Sr₂SnS₃ [C2/c] | AK13 (remark: doubtful) | electron band mass 0.40 m_0
C₆H₄N₂O₄ [P2₁/c], at 3 GPa | SCAN+rVV10 | electron band mass 2.18 m_0
PaO(AsO4) [C2/c] | r2SCAN | electron band mass 40.00 m_0
C18H18AuN6NaO2S6 [P-1] | r2SCAN+rVV10 | electron band mass 10.00 m_0
BiCuSCl₂ [Cmcm] | r2SCAN | electron band mass 0.44 m_0
CaAlBSnO₆ [R3] | HSE06 | electron band mass 0.51 m_0
HgScBr₃ [R3̄] | r2SCAN+rVV10 | electron band mass 3.40 m_0
LiTaPtZn [F4̄3m] | HSE12s | electron band mass 1.79 m_0
9R-zinc sulfide | rVV10 | electron band mass 0.16 m_0; vs measured: ZnS (phase not stated): electron mass 0.28 m_e (300 K)
K₂TcO₄ [C2/m] | r2SCAN | electron band mass 27.00 m_0
C₂₄H₂₀Br₂N₂O₄ [P1̄] | r2SCAN+rVV10 | electron band mass 3.60 m_0
Co3SnO8 [P63mc] | r2SCAN+U | electron band mass 7.30 m_0